Calculated properties

When a lanthanum-for-germanium substitution in a-O-Ge (33.3 at.% Ge, balance O) (mean over sites) is calculated with HSE06 (remark: this method failed its lab check; a learned potential made the glass), the transition level above valence band (0/-1) is 2.33 eV and the transition level below conduction band (0/-1) is 2.90 eV.
When a niobium-for-tungsten substitution in Tb3WO6(BO3) (P63, #173) is calculated with r²SCAN with HSE06 band edges (remark: further charges may be stable; 4f levels left out), the transition level above valence band (+1/-1) is 1.25 eV and the transition level below conduction band (+1/-1) is 3.61 eV.
We ran HSE06 on a nickel-for-zinc substitution in cesium thulium zinc selenide (CsTmZnSe3) (Cmcm, #63) (remark: 4f levels left out) and found that its transition level above valence band (0/-1) is 1.49 eV and its transition level below conduction band (0/-1) is 1.57 eV.
When an iodine-for-sulfur substitution in molybdenite (MoS2) (P63/mmc, #194) is calculated with DD-RSH-CAM, the transition level above valence band (+1/0) is 0.95 eV, the transition level below conduction band (+1/0) is 0.52 eV, the transition level above valence band (0/-1) is 1.39 eV and the transition level below conduction band (0/-1) is 0.09 eV.
When Hf vacancy in HfS3 (P21/m) is calculated with HSE06, the transition level above valence band (-1/-2) is 1.39 eV and the transition level below conduction band (-1/-2) is 0.58 eV.
When interstitial V in β-AgVO3 (Cm) is calculated with r²SCAN with HSE06 band edges, the transition level above valence band (+2/+1) is 1.58 eV, the transition level below conduction band (+2/+1) is 1.27 eV, the transition level above valence band (+1/0) is 2.02 eV and the transition level below conduction band (+1/0) is 0.84 eV.
We ran r²SCAN with HSE06 band edges on an interstitial hydrogen atom in TiSiO4 (F-43m, #216) and found that its transition level above valence band (+1/0) is 4.15 eV, its transition level below conduction band (+1/0) is 1.70 eV, its transition level above valence band (0/-1) is 4.70 eV and its transition level below conduction band (0/-1) is 1.15 eV.
We ran r²SCAN+rVV10 with HSE06 band edges on Mg on Ga's site in Ga2GeTe (I-42d) and found that its transition level above valence band (0/-1) is 0.01 eV and its transition level below conduction band (0/-1) is 1.12 eV.
We ran HSE06 on Eu on Sr's site in Sr3GeO5 (P4/ncc) (site 4c at 0.25 0.25 -0.01) and found that its transition level above valence band (+1/0) is 2.58 eV and its transition level below conduction band (+1/0) is 2.04 eV.
When nitrogen on the sulfur site in Hf2N2S (Immm, #71) is calculated with HSE06, the transition level above valence band (0/-1) is 0.60 eV and the transition level below conduction band (0/-1) is 2.60 eV.
When a sulfur-for-nitrogen substitution in Li6NBr3 (Ibca, #73) (site 8a at 0 0 0) is calculated with r²SCAN with HSE06 band edges, the transition level above valence band (+1/0) is 3.40 eV and the transition level below conduction band (+1/0) is 0.08 eV.
We ran DD-RSH-CAM on a carbon-for-oxygen substitution in NZP-type RbZr2(PO4)3 (site 36f at 0.05 0.21 0.2) (remark: further charges may be stable) and found that its transition level above valence band (+4/+2) is 3.07 eV, its transition level below conduction band (+4/+2) is 5.88 eV, its transition level above valence band (+2/0) is 3.84 eV, its transition level below conduction band (+2/0) is 5.11 eV, its transition level above valence band (0/-1) is 6.02 eV and its transition level below conduction band (0/-1) is 2.93 eV.